* Pt: EAM (force field) unit cell volume (4 atoms) 62.84 Å³
* CoTaScSi₂ [C2/m, No. 12]: N12 unit cell volume 288.6 Å³, number of formula units Z 4
* ZnBa [Pm-3m, No. 221]: SevenNet-0 (machine-learned potential) cell volume V (2 atoms) 69.87 Å³
* PbCaZrNbO6 [F-43m]: DFT (PBE) cell volume 554.6 Å³, number of formula units Z 4
* TiN: PET-MAD-S 1.6 (machine-learned potential) volume of the conventional unit cell 76.30 Å³, number of atoms in the cell 8
* GeTe2 [Pbcn]: DFT (LDA) conventional cell volume 346.8 Å³, number of atoms in the cell 12
* HfY₂GeO₇ [Cm, No. 8]: MACE-MPA-0 (machine-learned potential) cell volume V (22 atoms) 341.9 Å³
* Sc₄SbTe₂S₂ [C2/m, No. 12]: DFT (r2SCAN) volume of the conventional unit cell 439.3 Å³, number of atoms in the cell 18, volume per atom 24.41 Å³
* Li3SbO4 [I4/mmm]: DFT (r2SCAN) volume of the unit cell (Z = 2) 145.8 Å³
* SnIn₇Ag₄ [P-43m, No. 215]: DFT (LDA) unit-cell volume 274.7 Å³, number of atoms in the cell 12, volume per atom 22.89 Å³
* Pt₄RuMoSi₆ [Pm, No. 6]: DFT (PBEsol) conventional cell volume (12 atoms) 172.7 Å³
* layered Cs₃Sb₂I₉: hybrid DFT (HSE06) unit cell volume (Z = 1) 675.1 Å³
* Mg₄Ca₃BaSb₄H₄ [I4mm, No. 107]: DFT (r2SCAN) unit cell volume 715.2 Å³, number of atoms in the cell 32, volume per atom 22.35 Å³
* ordered Hf₀.₅Ti₀.₅O₂ [P-42₁m, No. 113]: DFT (r2SCAN) unit-cell volume 137.6 Å³, number of atoms in the cell 12
* Hf₆GeAs₂ [P-6, No. 174]: PET-MAD-S 1.6 (machine-learned potential) cell volume V (9 atoms) 172.4 Å³, volume per atom 19.16 Å³
* Fe₂Ba₂O₅ [Cmcm, No. 63]: DFT (r2SCAN) cell volume 668.5 Å³, number of atoms in the cell 36, volume per atom 18.57 Å³